CsH5P2O6 in #15 by DFT-HSE06 -> calculated E_g^dir 8.21 eV, calculated band gap including spin-orbit coupling 8.21 eV
La2Te4O11 in C2/c, electrons by r2SCAN + spin-orbit coupling -> peak τ-scaled power factor σS²/τ at 300 K 7.7 ×10¹⁰ W/(m K² s), peak τ-scaled power factor σS²/τ at 600 K 11 ×10¹⁰ W/(m K² s), peak τ-scaled power factor σS²/τ at 900 K 13 ×10¹⁰ W/(m K² s)
LaMn3Sc4O12 in #204 by r2SCAN+U shifted to the HSE06 gap -> long-wavelength index of refraction 2.14, optical dielectric constant 4.57, real refractive index (589 nm) 2.20, Abbe number 25, E_onset (direct absorption, α = 1/μm) 4.26 eV, calculated onset–gap separation (E_onset − E_gap) 0.12 eV
In3Au6Bi2Sb in #8 by SevenNet-l3i5 (machine-learned potential) -> polycrystalline transverse sound velocity 0.878 km/s, Debye temperature derived from elastic moduli 102.2 K